Computed values

Crystal & Symmetry & Case & Method & Remark & Result \\
\hline
BaO2Zn & Pnma & (100) face, 11.9 Å film & DFT-PBEsol & - & surface EA 1.8 eV \\
BBa2IO3 & P-3m1 & - & DFT-r2SCAN & - & main component Vzz of the EFG tensor at B 2.67 ×10²¹ V/m²; quadrupole asymmetry parameter for boron 0.00; B NQCC (absolute value) 2.62 MHz; highest-frequency B NQR line 1.31 MHz; main component Vzz of the EFG tensor at O -4.75 ×10²¹ V/m²; quadrupole asymmetry parameter for oxygen 0.97 \\
YIr2 (100) [Fd-3m] on Ni3Ge (100) [Pm-3m] & - & - & r2SCAN+rVV10 & - & ideal work of separation 4.06 J/m^2; closest atomic contact across the interface 2.41 Å; contact potential -0.342 eV \\
BrCl3Cs2I2Pb2 & Amm2 & - & SG4 & - & volume 39 A^3/atom \\
NbPd2Au6 & C2/m & - & DFT-r2SCAN & - & shortest Nb–Pd distance 2.80 Å; shortest Pd–Au distance 2.81 Å; shortest Nb–Au distance 2.82 Å; nearest-neighbour spacing d(Au–Au) 2.83 Å \\
ClNSi & Pca21 & - & r2SCAN+rVV10 & - & avg. Bader vol. (Si) 3.4 Å^3; avg. Bader vol. (N) 16.8 Å^3; avg. Bader vol. (Cl) 31.9 Å^3 \\
rhombohedral AlLaO3 & R-3c & magnesium at the lanthanum position & r2SCAN with HSE06 band edges & - & number of unpaired electrons in the +1 charge state 0.00; number of unpaired electrons in the 0 charge state 1; number of unpaired electrons in the -1 charge state 0.00 \\
GaMn2Ni3 & P-3m1 & - & r2SCAN with spin–orbit coupling & - & spin-only magnetisation 1.53 T \\
Zn8SSe4Te3 & Pm & neutral Te vacancy (site 2 of 3), 32-atom cell, from the pure elements & OFR2 & doubtful: it includes the strain energy of another functional's geometry & energy of formation 3.1 eV \\
AsCdCo2P & I4mm & - & MACE-MPA-0 (machine-learned potential) & - & arithmetic mean of the Voigt and Reuss shear moduli 24.12 GPa; Young's modulus (Voigt–Reuss–Hill average) 67.69 GPa; elastic constant C11 166.4 GPa; elastic constant C12 105.0 GPa; elastic constant C13 85.74 GPa; elastic constant C33 166.0 GPa \\
CdSiP2 & I-42d & at 600 K & DFT-r2SCAN & - & cubic anharmonicity of the forces at classical thermal amplitudes as a percentage of the harmonic term 24; percentage of the inverse lifetime of heat-carrying phonons due to four-phonon collisions 20; coherence contribution to lattice thermal conductivity in percent 3 \\
HfZrPtSe6 & P3m1 & -1% biaxial strain in the (0001) plane & r2SCAN+SOC & - & theoretical Eg 0.2 eV \\